Computed values

[HSE] Mg3SnSTe2Se (Cm): conventional cell volume = 393.4 Å³, number of formula units Z = 2
[r²SCAN] yttrium gallium iridium oxide (Y3Ga3Ir2O12) (Ia-3d, No. 230): conventional cell volume (160 atoms) = 1910 Å³
[PET-OMat-S (machine-learned potential)] Ni3Cu3Sn2 intermetallic (Pmm2, No. 25): conventional cell volume (8 atoms) = 108.6 Å³
[r²SCAN] Ta4MoW5 intermetallic (P4/mmm, No. 123): conventional cell volume = 165.7 Å³, number of formula units Z = 1, volume per atom = 16.57 Å³
[PET-MAD-S 1.6 (machine-learned potential)] Ge2SnS3 (P-3m1, No. 164): conventional cell volume = 128.9 Å³, number of formula units Z = 1
[DFT-LDA] copper aluminum oxide (CuAlO2) (R3m, No. 160): conventional cell volume (hexagonal axes, 12 atoms) = 127.5 Å³, volume per atom = 10.63 Å³
[HSEsol+SOC] PtNiSi (P4/nmm): conventional cell volume (Z = 2) = 73.42 Å³, volume per atom = 12.24 Å³
[r²SCAN] lanthanum silver fluoride (LaAg5F8) (I-4m2, No. 119): conventional cell volume = 427.8 Å³, number of formula units Z = 2, volume per atom = 15.28 Å³
[r2SCAN+D3(BJ)] C18H12P4 (P-1, No. 2): conventional cell volume = 425.3 Å³, number of formula units Z = 1
[HSE] copper niobium molybdenum selenide (CuNbMo2Se6) (Cmc2_1, No. 36): conventional cell volume (Z = 4) = 814.0 Å³
[r2SCAN+rVV10] cesium rubidium bromide (Cs2RbBr3) (P-3m1, No. 164): conventional cell volume (Z = 1) = 267.9 Å³, volume per atom = 44.65 Å³
[GGA-PBEsol] Pb2NbSnO6 (P4/mmm): conventional cell volume (10 atoms) = 135.4 Å³